{"formula": "4H-carborundum", "case": "migration of the Co interstitial, q=+1, unpaired electrons: 2", "xc": "RPA+ on HSE06's orbitals", "remark": "this method missed its lab check", "activation energy for migration in the (0 0 1) plane [eV]": 2.17}
{"formula": "AuAg2SiSe4", "sg": "I-42m", "case": "(100) surface, 5.8 Å film", "xc": "BEEF-vdW", "D(E) averaged from about 0.2 eV below to about 0.2 eV above EF [states/eV per atom]": 0.851}
{"formula": "rhombohedral ordered Rb₀.₅K₀.₅Br", "sg": "R3̄m", "xc": "r2SCAN+rVV10", "formation energy [eV atom⁻¹]": -1.98}
{"formula": "In5NP2Sb2", "sg": "R3m", "case": "(11-20) surface, 8.4 Å film", "xc": "r2SCAN", "valence band maximum below the vacuum level [eV]": 5.08}
{"formula": "cubic CmAs", "sg": "Fm3̄m", "xc": "r2SCAN+rVV10", "ratio of bulk to shear moduli (K/G)": 1.47, "longitudinal sound velocity [km/s]": 3.76, "transverse speed of sound [km/s]": 2.25, "Debye velocity [km/s]": 2.49, "Debye characteristic temperature [K]": 251, "glass limit of κ_lat [W/mK]": 0.53}
{"formula": "hexagonal Ga₃PtMg₃Ge₂", "sg": "P6̄2m", "xc": "HSE06", "V/N [Å3/atom]": 17.7}
{"formula": "Ca3Rh8B6", "sg": "Fmmm", "case": "dilute Mn solute", "xc": "r2SCAN", "remark": "it replaces Ca", "dissolution energy at saturation [eV]": 0.51, "volume change of the host lattice [Å³ per solute atom]": -3.8, "impurity magnetic moment [μB]": 4.5}
{"formula": "orthorhombic AlMnP", "sg": "Pnma", "xc": "r2SCAN", "magnitude of CQ(Al) [MHz]": 3.20, "Al NQR frequency ν_NQR (highest line) [MHz]": 0.862, "P-site Vzz [×10²¹ V/m²]": -4.12, "electric field gradient asymmetry η at the phosphorus nucleus": 0.92}
{"formula": "triclinic HgAg₂Br₂I₂", "sg": "P1", "case": "+0.75% (010) biaxial strain", "xc": "revM11", "calculated direct gap Eg,dir [eV]": 6.689}
{"formula": "Pb3Si11", "sg": "I-4m2", "xc": "PBEsol", "D(E) averaged from about 0.4 eV below to about 0.4 eV above EF [states/eV per atom]": 0.149, "isotropic shear modulus μ (Hill approximation) [GPa]": 35.01, "Young's modulus (Voigt–Reuss–Hill average) [GPa]": 90.13, "elastic modulus C11 [GPa]": 120.5, "elastic modulus C12 [GPa]": 36.19, "elastic modulus C13 [GPa]": 54.95}
{"formula": "orthorhombic osmium disilicide (OsSi₂)", "sg": "Cmce", "xc": "r2SCAN shifted to the HSE06 gap", "refractive index n along [100] at λ = 589 nm": 4.46, "refractive index along the b axis at 589 nm": 4.55, "refractive index for 589 nm light polarised parallel to the c-axis": 4.51}
{"formula": "cubic NaCs₂SbBr₆", "sg": "Fm3̄m", "case": "(221)-oriented surface", "xc": "r2SCAN+rVV10", "specific surface energy [J m⁻²]": 0.28}
{"formula": "tetragonal Bi₂SnHg", "sg": "I4̄2d", "xc": "r2SCAN+rVV10", "density ρ [g/cm³]": 8.11}
{"formula": "cubic Sc₂GeSe₄", "sg": "Fd3̄m", "case": "Se monovacancy, at the defect's most favorable μ limit", "xc": "r2SCAN+rVV10 with HSE06 band edges", "midgap formation energy [eV]": 3.00}
{"formula": "rhombohedral IrSc₆O₁₂", "sg": "R3̄", "xc": "optB88-vdW", "calculated band gap [eV]": 0.32}
{"formula": "Li2EuGeS4", "sg": "I-42m", "xc": "PBE", "remark": "in its own antiferromagnetic order", "net magnetic moment μ [μB per atom]": 0.00}